Compound & Space group & Functional & Result \\
\hline
Ce₂HCl₃ & C2/m, #12 & HSE & calculated band gap 0.00 eV \\
Fe5GaAl2 & I4/mmm & r²SCAN & permittivity at 633 nm (ε1) -1.6; permittivity at 633 nm (ε2) 15 \\